| formula | space group | case | method | isomer shift (IS) at the Sn site relative to CaSnO3 or SnO2 [mm/s] | electric quadrupole splitting at the tin nucleus [mm/s] | Vzz at the Sn nucleus [×10²¹ V/m²] | Sn quadrupolar asymmetry parameter ηQ |
|---|---|---|---|---|---|---|---|
| monoclinic CsCdSnCl5 | C2/c, monoclinic | 119Sn Mössbauer spectroscopy | r²SCAN+rVV10 | 4.35 | 0.78 | -9.37 | 0.19 |